{"formula": "LaPtSi2", "sg": "#63", "xc": "r2SCAN meta-GGA", "Fermi velocity vF (rms) [×10⁶ m/s]": 0.71, "ħω_ln [meV]": 19, "coupling-weighted RMS phonon energy [meV]": 25, "Eliashberg function moment 2∫ω α²F(ω) dω [meV²]": 220, "λ-weighted median phonon energy [meV]": 21, "highest phonon energy ħω_max [meV]": 45}